Calculated properties

## NiNb (space group Pm-3m)
DFT (PBEsol) results
density: 8.952 g/cm³
mean distance to the nearest neighbour: 2.634 Å
lattice constant a: 3.041 Å
mean distance from the Nb site to its 8 nearest neighbours: 2.634 Å

## Y$_8$As$_3$Se$_4$ (space group #12)
r2SCAN+rVV10 results
volume: 25.0 Å³/atom

## CaZnCoF6 (space group P-31c)
r2SCAN+U results
bulk modulus: 84 GPa

## Ag2MgSiSe4 (space group I-42m), electrons
HSE06+SOC results
Seebeck coefficient at 300 K (doping 1e+18 per cm³): -275 μV/K
Seebeck coefficient at 300 K (doping 1e+19 per cm³): -108 μV/K
Seebeck coefficient at 300 K (doping 1e+20 per cm³): -28 μV/K

## AgZn2MnSe4 (space group I-42m), at 300 K
r2SCAN meta-GGA results
cubic forces at classical thermal displacements percent of harmonic: 26
four phonon percent of heat carrying phonons scattering: 22
tunnelling percent of conductivity: 3

## HgC12F23 (space group P-1), gap: HSE06, wavelength: 589, thickness: 500
an independent-particle absorption spectrum (r2SCAN, shifted to HSE06's gap) results
computed height of the onset of absorption above the band gap: 0.04 eV
refractive index at 589 nm: 1.52
birefringence at 589 nm: 0.206

## Cu5RuO4 (space group C2/m)
r2SCAN meta-GGA results
density: 6.91 g/cm³
energy above competing phases: 49 meV/atom
cohesive energy: 4.33 eV/atom
states at Fermi level: 0.22 per eV per atom

## HT-TiPtGe, (001) plane strained biaxially by -2.25%
r2SCAN meta-GGA results
longest distance from Pt to its first shell of neighbours: 3.086 Å
strain normal to the (001) plane: 2.016 %

## cristobalite-like GeSe$_2$ (space group #122), As replacing Se
r2SCAN+rVV10 with HSE06 band edges results
zero phonon line (hole capture at charge -1): 1.25 eV
relaxation energy (hole capture at charge -1): 0.23 eV
mean phonon energy (hole capture at charge -1): 29 meV
lower bound on the Huang Rhys factor (hole capture at charge -1): 8.0
classical barrier to nonradiative capture (hole capture at charge -1): 1.11 eV
emission peak if radiative (hole capture at charge -1): 1.02 eV

## ScVO4 (space group Cmcm), Mg on Sc's site
DD-RSH-CAM results
remark: further charges may be stable
transition level above valence band (0/-1): 1.97 eV
transition level below conduction band (0/-1): 4.28 eV

## KSmS2 (space group R-3m)
r2SCAN+rVV10 results
vibrational free energy (50 K): 31 meV/atom
vibrational free energy (100 K): 27 meV/atom
vibrational free energy (200 K): 8 meV/atom
vibrational free energy (298 K): -21 meV/atom
vibrational free energy (600 K): -155 meV/atom
vibrational free energy (1000 K): -391 meV/atom

## vanadium rhenium oxide (V$_5$Re$_5$O$_{24}$) (space group #5)
HSE06 hybrid DFT results
largest atomic moment: 1.12 μB
magnetisation: 0.00 T
lead of parallel spins over the best other order: -129 meV per magnetic atom

## strontium zinc bismuth arsenide (Sr$_2$ZnBiAs) (space group #11)
r2SCAN+rVV10 results
vibrational free energy (50 K): 19 meV/atom
vibrational free energy (100 K): 12 meV/atom
vibrational free energy (200 K): -17 meV/atom
vibrational free energy (298 K): -58 meV/atom
vibrational free energy (600 K): -226 meV/atom
vibrational free energy (1000 K): -510 meV/atom

## Ta$_2$MnFe$_3$ intermetallic (space group #166)
r2SCAN meta-GGA results
states at Fermi level with spin-orbit coupling: 0.74 per eV per atom
cohesive energy with spin-orbit coupling: 5.44 eV/atom

## Tl$_2$Mg$_{12}$Cd$_4$InAlSe$_{18}$ (space group #6)
r2SCAN meta-GGA results
bulk modulus: 46 GPa

## C14 HfAl2 (space group P63/mmc)
HSE06+SOC results
undoped conductivity over relaxation time (a, 300 K): 70 ×10¹⁸ per Ω m s
undoped conductivity over relaxation time (a, 600 K): 89 ×10¹⁸ per Ω m s
undoped conductivity over relaxation time (a, 900 K): 110 ×10¹⁸ per Ω m s
undoped conductivity over relaxation time (c, 300 K): 100 ×10¹⁸ per Ω m s
undoped conductivity over relaxation time (c, 600 K): 110 ×10¹⁸ per Ω m s
undoped conductivity over relaxation time (c, 900 K): 130 ×10¹⁸ per Ω m s

## PbSi$_5$C$_6$ (space group #25)
r2SCAN+rVV10 results
hole mass (harmonic mean over directions): 0.688 m_e

## cerium iron aluminum sulfide (Ce$_3$FeAlS$_7$) (space group #173)
r2SCAN meta-GGA results
net magnetic moment: 0.00 μB/atom

## YZrCu$_2$ intermetallic (space group #123)
r2SCAN meta-GGA results
interband ε2 (3 eV): 7.6
interband ε2 (5 eV): 9.0

## YIr$_4$Sn$_6$ intermetallic (space group #121)
r2SCAN meta-GGA results
electrons per atom (filled shells, Sn 5p): 2.6
band centre from the Fermi level (filled shells, Sn 5p): -4.13 eV

## cesium indium thorium chloride (CsInThCl$_6$) (space group #163)
r2SCAN+rVV10 results
mean Bader charge (Cs): 0.89 e
mean Bader charge (In): 0.83 e
mean Bader charge (Th): 2.62 e
mean Bader charge (Cl): -0.72 e

## Mn4B2S6O25 (space group P-3), (10-10) surface, ending in 2 O over O, from the bulk band edges
HSE06 hybrid DFT results
surface electron affinity: 2.96 eV

## Ca$_4$Pd$_3$Pt intermetallic (space group #123)
r2SCAN meta-GGA results
states at Fermi level with spin-orbit coupling: 0.31 per eV per atom

## Pmn21 Cu2HgSiSe4(110) on P42/nmc ZrO2(101)
r2SCAN+rVV10 results
work of separation: 0.366 J/m²
shortest distance across: 1.99 Å
interface dipole: 0.0346 eV